Simulation summary

| crystal | symmetry | method | result | experiment |
|---|---|---|---|---|
| cesium sodium gadolinium chloride (Cs2NaGdCl6) | Fm-3m | r2SCAN+rVV10 | E_hull 0.0 meV per atom; crystal binding energy relative to isolated atoms 4.00 eV per atom; ρ_calc 3.58 g/cm^3 | density = 3.52 g/cm³ |
| ZnPuCl6 | P-31m | r2SCAN+rVV10 | E_hull 79 meV per atom; crystal binding energy relative to isolated atoms 3.46 eV per atom; ρ_calc 4.01 g/cm^3; E_form (SOC) -1.815 eV per atom | - |
| NaHgPO4 | Cmcm | r²SCAN | E_hull 0.0 meV per atom; crystal binding energy relative to isolated atoms 4.22 eV per atom; ρ_calc 5.95 g/cm^3; E_form (SOC) -1.891 eV per atom | - |
| Cu2GeSe2S | Cmc21 | r²SCAN | E_hull 34 meV per atom; crystal binding energy relative to isolated atoms 3.59 eV per atom; ρ_calc 5.29 g/cm^3 | - |